Computed values

| formula | symmetry | theory | result |
|---|---|---|---|
| bismuth iron oxide (BiFe2O5) | Pbam, orthorhombic | r²SCAN+U | volume of the conventional unit cell (Z = 4) 384.0 Å³ |
| Ca2BrClF2 | P4mm, tetragonal | vdW-DF-cx | volume of the conventional unit cell (Z = 1) 108.8 Å³ |
| Mo-Cr compound MoCr5 | Cmmm, orthorhombic | mBEEF | volume of the conventional unit cell 141.6 Å³; number of atoms in the cell 12 |
| titanium palladium antimonide (Ti2PdSb3) | P-4m2, tetragonal | PBEsol | volume of the conventional unit cell 118.2 Å³; number of formula units Z 1; volume per atom 19.71 Å³ |
| Cs3HBr2 | P-6m2, hexagonal | PBE | volume of the conventional unit cell 272.0 Å³; number of formula units Z 1 |
| Ag-Pt compound Ag3Pt | Pm-3m, cubic | rev-vdW-DF2 | volume of the conventional unit cell 67.90 Å³; number of atoms in the cell 4; volume per atom 16.97 Å³ |
| Nb-Re compound Nb2Re | P-3m1, trigonal | r²SCAN | volume of the conventional unit cell 49.92 Å³; number of formula units Z 1 |
| potassium silver arsenide (K2AgAs) | Cmcm, orthorhombic | r²SCAN+rVV10 | volume of the conventional unit cell (Z = 4) 463.4 Å³ |
| actinium bismuth oxide (Ac6BiO12) | R-3, rhombohedral | r²SCAN | volume of the conventional unit cell (hexagonal axes) 1037 Å³; number of atoms in the cell 57; volume per atom 18.19 Å³ |
| Ta5C3P2 | R-3m, rhombohedral | HSE06 | volume of the conventional unit cell (hexagonal axes) 383.4 Å³; number of formula units Z 3 |
| Sr2Ti6O11N2 | Cm, monoclinic | r²SCAN | volume of the conventional unit cell (42 atoms) 525.0 Å³; volume per atom 12.50 Å³ |
| Co-Pt-Ni compound CoPt2Ni | Pmmm, orthorhombic | MACE-MPA-0 (machine-learned potential) | volume of the conventional unit cell 54.06 Å³; number of formula units Z 1; volume per atom 13.51 Å³ |